{"formula": "a-La₁₈.₁₈O₆₃.₆₄Si₁₈.₁₈", "case": "point defect P_Si, site average", "xc": "HSE06", "remark": "this method failed its lab check; a learned potential made the glass; only 2 of 6 sites gave a value", "effective Hubbard U in charge state 0 [eV]": -2.22}